Computed values

When YGaI2Cl2 (P-1) (+2% (001) biaxial strain, out-of-plane dimension fixed) is calculated with DFT-HSE06, the mean electron effective mass is 1.19 electron masses.